According to r²SCAN, gamma-cesium tetrafluoroaluminate has a nearest-neighbour bond length d(Al–F) of 1.75 Å and a nearest-neighbour bond length d(Cs–F) of 2.93 Å. At the r²SCAN level, NiMg₂ (space group I4/mmm) shows a wavelength of the reflectance dip of 480 nm and a R at the reflectance dip of 53 %.